DFT results

[r2SCAN+D3(BJ)] ZnSnO3, sheet, two layers, turned 180°, O over a deeper O: binding energy per unit area between the two layers = 0.357 J/m^2